First-principles data

ZrSiC$_{2}$ (space group P3m1), +2.4% uniaxial strain along [11-20], other dimensions held
functional: rSCAN
hole mass (harmonic mean over directions): 0.341 m_e

GaBPSb (space group P3m1)
functional: rSCAN
hole mass (harmonic mean over directions): 0.234 m_e

gallium arsenide, at 2 GPa
functional: RPBE
hole mass (harmonic mean over directions): 0.101 m_e
observed: GaAs (zincblende, F-43m) at ambient pressure: hole mass 0.45 m_e

zirconium tin selenide (ZrSnSe$_{4}$) (space group P-3m1), +2.4% biaxial strain in the (0001) plane, other dimensions held
functional: PBE+D3(BJ)
remark: doubtful: the gap is so narrow that the bands may be inverted
hole mass (harmonic mean over directions): 0.456 m_e

Te$_{2}$V$_{2}$O$_{9}$ (space group Fdd2), -1% biaxial strain in the (001) plane
functional: PBE
remark: doubtful
hole mass (harmonic mean over directions): 3.015 m_e

ordered CsI$_{0.75}$Br$_{0.25}$ (space group Im-3m)
functional: PBE
hole mass (harmonic mean over directions): 0.907 m_e
shear modulus (Hill average): 8.72 GPa
Young's modulus (Hill average): 22.14 GPa
highest zone-centre vibration of the computed cell: 78.05 cm⁻¹
energy of mixing from CsBr and CsI in the Pm-3m structure: 11.95 meV/atom
Poisson's ratio (Hill average): 0.269

rock-salt calcium telluride, at 1.5 GPa
functional: PBEsol
hole mass (harmonic mean over directions): 0.294 m_e
shear modulus (Hill average): 27.57 GPa
Young's modulus (Hill average): 69.12 GPa
elastic constant C11: 110.1 GPa
elastic constant C12: 15.00 GPa

fluorite ceria, +2.25% biaxial strain in the (001) plane
functional: WC+SOC
hole mass (harmonic mean over directions): 1.533 m_e

Ti$_{2}$ZrGeO$_{8}$ (space group P2), -1.5% uniaxial strain along [010]
functional: PBEsol
remark: doubtful
hole mass (harmonic mean over directions): 4.088 m_e

zinc silicon nitride (space group P3m1)
functional: PBE+D3(BJ)
hole mass (harmonic mean over directions): 0.715 m_e

cubic barium fluoride
functional: LDA
hole mass (harmonic mean over directions): 3.283 m_e

half-Heusler ScNiSb (space group F-43m), at 2.5 GPa
functional: r²SCAN
hole mass (harmonic mean over directions): 0.326 m_e

zinc-blende AlP (space group F-43m), -0.5% biaxial strain in the (001) plane
functional: PBEsol
hole mass (harmonic mean over directions): 0.345 m_e
energy relative to the unstrained cell: 0.428 meV/atom
mean in-plane stress, positive in tension: -0.636 GPa

MgO (space group Fm-3m)
functional: rev-vdW-DF2
hole mass (harmonic mean over directions): 0.854 m_e

stishovite (SiO2) (space group P42/mnm), at 2 GPa
functional: LDA
hole mass (harmonic mean over directions): 1.196 m_e

ilmenite-type MnNiO3 (space group R-3), -0.8% biaxial strain in the (11-20) plane
functional: PBEsol
remark: doubtful
hole mass (harmonic mean over directions): 1.410 m_e

2H-NbLiS$_{2}$, at 3 GPa
functional: PBEsol
hole mass (harmonic mean over directions): 0.562 m_e

indium gallium aluminum phosphide (In$_{3}$Ga$_{2}$AlP$_{6}$) (space group P3m1)
functional: PBEsol
hole mass (harmonic mean over directions): 0.253 m_e
shear modulus (Hill average): 38.13 GPa
Young's modulus (Hill average): 97.64 GPa
elastic constant C11: 127.5 GPa
elastic constant C12: 50.37 GPa

cubic rubidium sulfide, -0.8% biaxial strain in the (001) plane
functional: PBE
remark: doubtful
hole mass (harmonic mean over directions): 3.503 m_e

ordered W$_{0.25}$Mo$_{0.75}$Te$_{2}$ (space group Pmm2)
functional: r2SCAN+rVV10
remark: doubtful
hole mass (harmonic mean over directions): 1.370 m_e

AlBAs2 (space group P3m1)
functional: GLLB-SC
hole mass (harmonic mean over directions): 0.270 m_e

beta-Li2TiO3 (space group C2/c), +2% biaxial strain in the (100) plane, other dimensions held
functional: PBEsol
remark: doubtful
hole mass (harmonic mean over directions): 1.221 m_e

ordered Ga$_{0.5}$Al$_{0.5}$P (space group P-4m2), +3.6% biaxial strain in the (110) plane
functional: LDA
hole mass (harmonic mean over directions): 0.248 m_e
energy relative to the unstrained cell: 20.38 meV/atom
mean in-plane stress, positive in tension: 4.435 GPa

TiSi$_{6}$C$_{7}$ (space group R3m)
functional: PBEsol
hole mass (harmonic mean over directions): 0.813 m_e

Zn$_{3}$CdS$_{3}$Se (space group P3m1)
functional: GLLB-SC
hole mass (harmonic mean over directions): 0.404 m_e

lutetium indium gallium oxide (Lu$_{2}$InGaO$_{6}$) (space group P-6m2)
functional: PBE
hole mass (harmonic mean over directions): 1.188 m_e
shear modulus (Hill average): 66.05 GPa
Young's modulus (Hill average): 174.0 GPa
elastic constant C11: 245.5 GPa
elastic constant C12: 124.8 GPa

zinc-blende boron phosphide
functional: WC
hole mass (harmonic mean over directions): 0.281 m_e

antifluorite rubidium selenide
functional: PBEsol
remark: doubtful
hole mass (harmonic mean over directions): 2.359 m_e

ordered Si$_{0.75}$Ge$_{0.25}$O$_{2}$ (space group Immm)
functional: PBEsol
hole mass (harmonic mean over directions): 1.244 m_e
shear modulus (Hill average): 184.4 GPa
Young's modulus (Hill average): 452.3 GPa
highest zone-centre vibration of the computed cell: 904.5 cm⁻¹
energy of mixing from GeO2 and SiO2 in the P42/mnm structure: 19.23 meV/atom
Poisson's ratio (Hill average): 0.226

ferroelectric lithium niobate (space group R3c), at 8 GPa
functional: PBE
remark: doubtful
hole mass (harmonic mean over directions): 1.831 m_e

loellingite iron diarsenide
functional: r²SCAN
remark: doubtful
hole mass (harmonic mean over directions): 0.689 m_e

beryllium telluride (space group F-43m), -2% uniaxial strain along [111]
functional: PBEsol
hole mass (harmonic mean over directions): 0.279 m_e
shear modulus (Hill average): 41.98 GPa
Young's modulus (Hill average): 103.4 GPa
energy relative to the unstrained cell: 3.547 meV/atom
uniaxial stress, positive in tension: -2.449 GPa